Formula & Symmetry & Functional & Remark & Result \\
\hline
Sr2HfTiO6 & Amm2 & DFT (PBE) & - & unit cell volume 268.4 Å³; number of formula units Z 2; volume per atom 13.42 Å³ \\
SnHgS2 & P-3m1 & PET-OMat-S (machine-learned potential) & doubtful: it relaxed to a cell whose proportions differ from the given one's by over 8% & unit cell volume 117.0 Å³; number of formula units Z 1 \\
ZrVCo & Imma & MS1 & - & unit cell volume 178.3 Å³; number of atoms in the cell 12; volume per atom 14.86 Å³ \\
Ag3Sb & P63/mmc & r2SCAN-L & - & volume of the unit cell 158.6 Å³; number of formula units Z 2 \\
PtAuSn$_2$ & P-3m1 & BLYP & - & cell volume 96.52 Å³; number of atoms in the cell 4 \\
Cd$_3$HgTe$_4$ & Cm & MACE-MPA-0 (machine-learned potential) & - & unit cell volume (16 atoms) 589.7 Å³ \\
InMo & Pm-3m & DFT-LDA & - & unit cell volume 34.37 Å³; number of formula units Z 1 \\
WOs$_3$B$_6$ & P-6m2 & r2SCAN meta-GGA & - & cell volume (10 atoms) 96.70 Å³; volume per atom 9.670 Å³ \\
r-BN & R3m & GFN1-xTB (tight binding) & - & volume of the conventional unit cell (hexagonal axes, 6 atoms) 55.48 Å³; volume per atom 9.246 Å³ \\
SrPd2Ag3 & P6/mmm & r2SCAN meta-GGA & - & unit cell volume 121.1 Å³; number of formula units Z 1 \\
IrAl & P213 & DFT (PBEsol) & - & volume of the conventional unit cell (8 atoms) 111.4 Å³ \\
L10 CuNi & P4/mmm & EAM (force field) & - & unit-cell volume (Z = 1) 23.10 Å³ \\
CaSn(PO4)2 & P-3 & r2SCAN meta-GGA & - & unit cell volume 146.0 Å³; number of atoms in the cell 12 \\
SrLaTi$_2$O$_5$N & Pc & r2SCAN meta-GGA & - & volume of the conventional unit cell 242.4 Å³; number of formula units Z 2 \\
Na$_2$TiO$_3$ & Imm2 & DFT (PBEsol) & - & volume of the unit cell 141.7 Å³; number of formula units Z 2 \\
Co$_3$MoN$_4$ & P-43m & r2SCAN meta-GGA & - & unit cell volume 86.80 Å³; number of atoms in the cell 8 \\
PbBrF & P4/nmm & optB88-vdW & - & unit cell volume 135.4 Å³; number of formula units Z 2; volume per atom 22.56 Å³ \\
Ag1 Cu1 O10 Te4 & P-1 & MACE-MPA-0+D3(BJ) (machine-learned potential) & - & volume of the unit cell (Z = 1) 234.3 Å³; volume per atom 14.64 Å³ \\
CaMgPb$_2$P$_4$ & I-4 & HSE06 hybrid DFT & - & conventional cell volume (Z = 2) 454.7 Å³ \\
Heusler LiAg$_2$In & - & DFT (PBEsol) & - & unit-cell volume (16 atoms) 275.4 Å³; volume per atom 17.21 Å³ \\
GaScAl$_2$B$_2$N$_6$ & Cm & DFT (PBE) & - & cell volume V (24 atoms) 233.2 Å³; volume per atom 9.716 Å³ \\
Cu$_8$Ti$_2$Pt & C2/m & r2SCAN meta-GGA & - & volume of the conventional unit cell (Z = 2) 281.1 Å³ \\
ZrSSe & P63mc & PBE+D3(BJ) & - & unit-cell volume (6 atoms) 140.8 Å³ \\
CdZn$_2$O$_3$ & I-4m2 & r2SCAN+D4 & - & unit cell volume 156.2 Å³; number of atoms in the cell 12 \\
Cs2SrSnGeTe4 & Cm & r2SCAN meta-GGA & - & unit-cell volume 723.0 Å³; number of formula units Z 2 \\
AlSc$_2$InN$_4$ & P2/m & r2SCAN meta-GGA & - & volume of the unit cell 88.19 Å³; number of atoms in the cell 8; volume per atom 11.02 Å³ \\
RbKVO$_3$ & Cmcm & PBE+U & - & cell volume V 435.8 Å³; number of atoms in the cell 24 \\
Y$_2$ZnSb$_4$ & P-4m2 & DFT (PBEsol) & - & cell volume V (7 atoms) 177.2 Å³ \\
KTlO$_2$ & R-3m & HSE06 hybrid DFT & - & cell volume (hexagonal axes) 187.6 Å³; number of formula units Z 3; volume per atom 15.63 Å³ \\
L12 YPd$_3$ & Pm-3m & rVV10 & - & cell volume 71.92 Å³; number of formula units Z 1; volume per atom 17.98 Å³ \\
Rb$_2$W$_3$Mo$_3$S$_6$ & P-6 & r2SCAN meta-GGA & - & volume of the conventional unit cell 318.6 Å³; number of formula units Z 1; volume per atom 22.76 Å³ \\
HgZnTe$_2$ & I-42d & SCAN+rVV10 & - & unit cell volume 489.6 Å³; number of atoms in the cell 16 \\